Calculations on Ge$_5$Si$_7$ in P3m1, No. 156 with GFN1-xTB (tight binding) yield a cell volume (Z = 1) of 275.0 Å³.

With r2SCAN+rVV10, we obtain for Ga3P4 in Cm a unit cell volume (Z = 20) of 2810 Å³.